Task: estimate the r²SCAN, from the Fermi surface result for In2Sn2Te3 (indium tin telluride) [R-3m, no. 166].
Answer: mean plasma frequency in r2SCAN 1.17 eV